Calculations on PbRuO3 in Pm-3m with LDA (remark: doubtful; another spin order may be lower) yield a total moment μ_tot of 1.15 μB per formula unit.
Calculations on HoOs2Sn2 in I4/mmm with PBE+U (remark: another spin order may be lower) yield a total moment μ_tot of 4.1 μB per formula unit.
Calculations on Ca₂ScRuO₆ in C2/m with v2-sregTM (remark: another spin order may be lower) yield a total moment μ_tot of 3.0 μB per formula unit.
Calculations on K2MnCl4Br2 in I4/mmm with PBEsol (remark: another spin order may be lower) yield a total moment μ_tot of 3.00 μB per formula unit.
With r²SCAN, we obtain for Ni₃Be₂ in I4/mmm (remark: the magnetic order is undecided) a total moment μ_tot of 0.68 μB per formula unit.
Calculations on MgCrRh₄Ga₂ in P4/mmm with LDA yield a total moment μ_tot of 0.00 μB per formula unit.
With r²SCAN, we obtain for CaLa2VO6 in R-3 a total moment μ_tot of 1.0 μB per formula unit.
With r²SCAN, we obtain for TiMnCo₄Ge₂ in P4/mmm a total moment μ_tot of 7.00 μB per formula unit.
With r²SCAN, we obtain for Ti2Os4GeAs in P4/mmm a total moment μ_tot of 0.00 μB per formula unit.
Calculations on Ce₂YbPdPt₂Sn₃ in Amm2 with r²SCAN yield a total moment μ_tot of 0.00 μB per formula unit.
Calculations on GdS2 in P21/c with PBEsol (remark: other calculations of this phase find no net moment) yield a total moment μ_tot of 7.00 μB per formula unit.
Calculations on Li2ZnAl2S5 in C2 with r²SCAN yield a total moment μ_tot of 0.00 μB per formula unit.
Calculations on Pd₄H₃ in R3̄m with rev-vdW-DF2 yield a total moment μ_tot of 0.00 μB per formula unit.
With r²SCAN, we obtain for monoclinic NiP2 in C2/c a total moment μ_tot of 0.00 μB per formula unit.
Calculations on Bi₂Sn₃Br₆ in R3̄m with vdW-DF-cx yield a total moment μ_tot of 0.00 μB per formula unit.
Calculations on NiCN₂ in Cmcm with PBEsol yield a total moment μ_tot of 0.00 μB per formula unit.
With r2SCAN+rVV10, we obtain for MgTiRh in P4/nmm a total moment μ_tot of 0.00 μB per formula unit.
With r2SCAN+U, we obtain for Cs₂KPuBr₆ in Fm3̄m a total moment μ_tot of 5.0 μB per formula unit.
With DD-RSH-CAM, we obtain for SrMnF₆ in P312 (remark: another spin order may be lower) a total moment μ_tot of 3.00 μB per formula unit.
With r²SCAN, we obtain for Sr₂CuFeO₃Se in P4/nmm (remark: other calculations of this phase find no net moment) a total moment μ_tot of 4.85 μB per formula unit.
Calculations on Li2CaPuF8 in I-4 with r²SCAN yield a total moment μ_tot of 4.00 μB per formula unit.
Calculations on ZnGeP2 in P-4m2 with r²SCAN yield a total moment μ_tot of 0.00 μB per formula unit.
Calculations on Ca₇Cu₁₇O₂₄ in Pmm2 with r2SCAN+U yield a total moment μ_tot of 0.00 μB per formula unit.
Calculations on Cs₂InGaTe₄ in C2/c with r2SCAN+rVV10 yield a total moment μ_tot of 0.00 μB per formula unit.
With r²SCAN, we obtain for FeCuAl in P4/nmm a total moment μ_tot of 2.34 μB per formula unit.
With LAK, we obtain for RuAg₂ in Fm3̄m (remark: another spin order may be lower) a total moment μ_tot of 2.11 μB per formula unit.
With r²SCAN, we obtain for LiSr₇Ir₁₆O₄₈ in Cm (remark: the magnetic order is undecided) a total moment μ_tot of 1.12 μB per formula unit.
With r2SCAN+rVV10, we obtain for Ta₄Co₇Ag in R3̄m (remark: another spin order may be lower) a total moment μ_tot of 11.54 μB per formula unit.
With r²SCAN, we obtain for Co9P in C2/m a total moment μ_tot of 15.37 μB per formula unit.
With r²SCAN, we obtain for PrPtSi in I4₁md (remark: 4f moments left out) a total moment μ_tot of 0.00 μB per formula unit.
Calculations on LiFeBr4 in Cmmm with PBE0 yield a total moment μ_tot of 0.00 μB per formula unit.
Calculations on ScNiAs in Pnma with r²SCAN yield a total moment μ_tot of 0.00 μB per formula unit.